r²SCAN gives NiCo5S8 (space group F-43m) a volume dependence of the magnetic moment, ∂ln m/∂ln V of 3.12 and a hydrostatic bulk modulus of 107 GPa.
r2SCAN+rVV10 with HSE06 band edges predicts that interstitial O in I2O6S (space group C2/c) (remark: further charges may be stable) has a (−2/0) defect level above the top of the valence band of 2.46 eV and a (−2/0) defect level below the bottom of the conduction band of 0.63 eV.
r²SCAN gives Rh7Sb6Yb4 (space group Im-3m) a 450 nm reflectance of 48 %, a 550 nm reflectance of 53 %, a 633 nm reflectance of 53 % and a 650 nm reflectance of 53 %.
r²SCAN predicts that LaIn2Sn (space group P4/mmm) has a magnitude of the In quadrupole coupling constant of 178 MHz, a max. NQR freq. (In) of 29.2 MHz, a main component Vzz of the EFG tensor at Sn of 21.4 ×10²¹ V/m² and a quadrupole asymmetry parameter for tin of 0.00.